Simulation summary

When IrTe6Cl3 in R-3c, rhombohedral is calculated with r2SCAN+rVV10, the highest phonon frequency is 205 cm-1, the highest longitudinal phonon frequency at gamma is 204 cm-1, the mean phonon frequency is 123 cm-1, the Debye temperature of the mean phonon frequency is 237 K, the widest phonon gap is 0 cm-1 and the zero point energy is 22.9 meV/atom.
When Sr2TiRuO6 in P4/mmm, tetragonal (ordered, space group P4/mmm, 33% unlike pairs) is calculated with r2SCAN, the density of states within about 0.4 eV of the Fermi level is 0.337 states/eV per atom and the energy relative to the Fm-3m order is 34.47 meV/atom.
We ran r2SCAN on Ta5B6 in Cmmm, orthorhombic and found that its elastic constant (C44) is 261 GPa, its elastic constant (C55) is 271 GPa and its elastic constant (C66) is 215 GPa.
When Ag2Au8Zn3 in Cmmm is calculated with r2SCAN, the interband ε2 (3 eV) is 5.8 and the interband ε2 (5 eV) is 4.5.
We ran r2SCAN on Zr2TiC2 in C2/m, monoclinic and found that its elastic constant (C46) is 4.5 GPa.
When In0.5625Al0.25Ga0.1875As/Al0.5625Ga0.4375As0.4375Sb0.5625 on InP(001) is calculated with HSE06 + SOC, the electron barrier from the first layer into the second is 0.833 eV, the hole barrier from the first layer into the second is -0.366 eV, the theoretical first layer's gap is 0.981 eV and the theoretical second layer's gap is 1.449 eV.
We ran HSE06+D3(BJ) on C24H20O4 in P21/c and found that its theoretical smallest direct gap is 0.926 eV.
We ran HSE06 on YBC in P-6m2, hexagonal (remark: doubtful: the cell and its end members may not have kept one structure) and found that its energy of mixing from YB2 and YC2 in the P6/mmm structure is -109.8 meV/atom.
When Na3Y3TeS8 in R-3m, rhombohedral is calculated with r2SCAN shifted to the HSE06 gap, the refractive index at 589 nm (across c) is 2.94 and the refractive index at 589 nm (along c) is 2.51.
When LaZnGe2Si in I4mm, tetragonal is calculated with MACE-MPA-0 (machine-learned potential), the bulk modulus is 68 GPa.
When GdPdAuSi2 in I-4m2, tetragonal is calculated with r2SCAN, the net magnetic moment is 0.00 μB/atom.
We ran r2SCAN on CuPO3F in P-1, triclinic and found that its hole mass (at 3° from a) is 17 m_e.
We ran r2SCAN on Nb6RhSb in Pm-3 and found that its electrons per atom (filled shells, Sb 5p) is 3.3 and its band centre from the Fermi level (filled shells, Sb 5p) is -4.63 eV.
We ran HSE06 on PtMo2S3Se3 in P3m1 (remark: doubtful: it includes the strain energy of another functional's geometry) and found that its formation energy is -0.42 eV/atom.
When ZrCrAl5 in P4/mmm, tetragonal is calculated with r2SCAN, the states at the Fermi level is 0.36 per eV per atom.
When TiRhPtAu in Pmmm, orthorhombic is calculated with r2SCAN+SOC (remark: doubtful: the average over energy may be far from the value at the Fermi level itself, and can even change the other way), the density of states within about 0.2 eV of the Fermi level is 0.340 states/eV per atom.
When R-3m NaErS2(0001) on Pnma Ca2Ge(100), fit 2 is calculated with r2SCAN+rVV10 with HSE06 band edges (remark: 4f levels left out), the valence offset (film less substrate) is -3.11 eV and the conduction offset (film less substrate) is -0.670 eV.
We ran HSE06 on Mg2AgAlS4 in Aem2, orthorhombic and found that its formation energy is -1.20 eV/atom.
When Mn2TeS6 in C2/m (at 300 K) is calculated with r2SCAN+rVV10, the lattice thermal conductivity (a) is 5.4 W/(m K), the lattice thermal conductivity (b) is 16 W/(m K) and the lattice thermal conductivity (c) is 5.2 W/(m K).
When Ni5(PO4)4 in P-1 is calculated with r2SCAN+U, the volume is 11.4 Å³/atom.
When FeRu2Ir3 in P2_1/m, monoclinic is calculated with r2SCAN, the resistivity times mean free path along worst axis is 14.2 ×10⁻¹⁶ Ω m².
We ran r2SCAN on TiPt4Al3 in Pmma and found that its plasma frequency is 3.09 eV, its rms Fermi velocity is 3.57 ×10⁵ m/s, its resistivity times mean free path is 20.6 ×10⁻¹⁶ Ω m², its lowest plasma frequency is 2.17 eV, its highest plasma frequency is 3.54 eV and its resistivity times mean free path along best axis is 16.1 ×10⁻¹⁶ Ω m².
We ran r2SCAN on Y6CN2S2 in C2/m, monoclinic and found that its states at the Fermi level per eV per atom of its element (Y 4d) is 0.47, its states at the Fermi level per eV per atom of its element (C 2p) is 0.076, its states at the Fermi level per eV per atom of its element (N 2p) is 0.059 and its states at the Fermi level per eV per atom of its element (S 3p) is 0.039.
We ran r2SCAN on tetragonal Pt2MnGa and found that its shear modulus is 57.7 GPa, its Young's modulus is 157 GPa, its Poisson ratio is 0.36, its density is 14.6 g/cm³, its hydrostatic bulk modulus is 191 GPa and its universal anisotropy index is 3.1.